BiVO4 (#60); r2SCAN; mean Bader charge on bismuth atoms 2.12 e; mean Bader charge on vanadium atoms 2.26 e; mean Bader charge on oxygen atoms -1.09 e
CaYAgSe2S (#63); r2SCAN; mean Bader charge on silver atoms 0.14 e; mean Bader charge on calcium atoms 1.56 e; mean Bader charge on yttrium atoms 1.97 e; mean Bader charge on selenium atoms -1.21 e; mean Bader charge on sulfur atoms -1.24 e